With r2SCAN+rVV10, we obtain for PbI₂ [R3̄] a net magnetic moment of 0.00 μB/formula unit.